r2SCAN+rVV10 gives Zn3ZrS5 (P6_3/mmc, #194) an enthalpy of formation of -1.07 eV/atom.
r2SCAN+rVV10 gives K5CoO2Se (P4/mmm) an enthalpy of formation of -1.27 eV/atom.
DFT (PBEsol) gives AlSiO3 (P-31m, #162) an enthalpy of formation of -2.68 eV/atom.
r2SCAN meta-GGA predicts that Co3Ni12Ga (Im-3m) has an enthalpy of formation of -0.06 eV/atom.
mBEEF gives Zr2PtPdAl2 (P-6m2) an enthalpy of formation of -0.98 eV/atom.
r2SCAN meta-GGA gives Ba2Pd3Ga4Ge (P-4m2, #115) an enthalpy of formation of -0.63 eV/atom.
DFT (PBEsol) predicts that NbWTa2Si4 (Pmm2, #25) (remark: doubtful: it relaxed to a cell whose proportions differ from the given one's by over 8%) has an enthalpy of formation of -0.30 eV/atom.
r2SCAN meta-GGA predicts that RuPd4Pt5 (P4/mmm, #123) has an enthalpy of formation of -0.03 eV/atom.
r2SCAN meta-GGA predicts that Y2Mg2RhIr4Zn3 (Pm, #6) has an enthalpy of formation of -0.60 eV/atom.
HSE06 hybrid DFT predicts that CsKSbF6 (P3m1) has an enthalpy of formation of -2.54 eV/atom.
PBEsol+SOC gives Sc3Zn4SnSi (P-6, #174) (remark: doubtful: it includes the strain energy of another functional's geometry) an enthalpy of formation of -0.53 eV/atom.
r2SCAN meta-GGA gives CoNiGeSi (Pmc2_1, #26) an enthalpy of formation of -0.29 eV/atom.
r2SCAN meta-GGA predicts that NiRh4Pd (P4/mmm) has an enthalpy of formation of 0.07 eV/atom.
AM05 gives CdMg4STe4 (Imm2, #44) (remark: doubtful: it includes the strain energy of another functional's geometry) an enthalpy of formation of -0.78 eV/atom.
r2SCAN meta-GGA predicts that CuAu5Si (P4/mmm, #123) has an enthalpy of formation of 0.00 eV/atom.
r2SCAN+U predicts that CuV5O12 (C2) has an enthalpy of formation of -2.21 eV/atom.
r2SCAN+rVV10 gives Na3USn2Te6 (C2/m, #12) an enthalpy of formation of -0.80 eV/atom.
r2SCAN meta-GGA predicts that Ti2CuB2 (Cmmm, #65) has an enthalpy of formation of -0.71 eV/atom.
HSE06+D3(BJ) predicts that Cu2SnCl6 (R3, #146) has an enthalpy of formation of -0.89 eV/atom.
r2SCAN meta-GGA predicts that Zr2CuAs4 (P-4m2, #115) has an enthalpy of formation of -0.80 eV/atom.
r2SCAN meta-GGA gives FeCo5Ga4 (P4/mmm, #123) an enthalpy of formation of -0.20 eV/atom.
r2SCAN meta-GGA predicts that Sr3Cu2Cd2As4 (P-3m1, #164) has an enthalpy of formation of -0.86 eV/atom.
r2SCAN+rVV10 predicts that Y2SnTe (R-3m, #166) has an enthalpy of formation of -1.29 eV/atom.
r2SCAN meta-GGA gives Mo4C2SiGe (P-6m2, #187) an enthalpy of formation of -0.11 eV/atom.
DFT (PBEsol) predicts that RbYIn2I6 (R3) has an enthalpy of formation of -1.19 eV/atom.
r2SCAN+rVV10 predicts that BaEuI2Br2 (P2/c, #13) has an enthalpy of formation of -2.15 eV/atom.
r2SCAN meta-GGA gives a configurationally random alloy of Fe0.5La0.5Pd3 (Pm-3m, #221) an enthalpy of formation of -0.43 eV/atom.
r2SCAN meta-GGA predicts that ScNiSb2 (P4/nmm, #129) has an enthalpy of formation of -0.58 eV/atom.
PET-OMat-S (machine-learned potential) predicts that LaTiCu2Ni2 (P-3m1, #164) has an enthalpy of formation of -0.21 eV/atom.
r2SCAN+rVV10 predicts that NaInZrBr6 (P-31c, #163) has an enthalpy of formation of -1.43 eV/atom.
r2SCAN meta-GGA predicts that Ni21Zn2B20 (I4/mmm, #139) has an enthalpy of formation of -0.26 eV/atom.
DFT (PBEsol) gives GeSi4C5 (I-4) an enthalpy of formation of -0.14 eV/atom.